Calculated properties

With r²SCAN, we obtain for Sr2ScSbO6 (R-3) a cell volume (hexagonal axes, Z = 3) of 391.2 Å³.

Calculations on trigonal In2AlN2As (P3m1, #156) with PET-OMat-S (machine-learned potential) yield a cell volume V of 215.8 Å³, a number of formula units Z of 2 and a volume per atom of 17.99 Å³.

Calculations on zincblende ZnO with r²SCAN yield a conventional cell volume (Z = 4) of 94.85 Å³.

Calculations on orthorhombic TiNbCu4 (Amm2, #38) with PET-OMat-S (machine-learned potential) yield a volume of the unit cell (Z = 2) of 165.4 Å³ and a volume per atom of 13.78 Å³.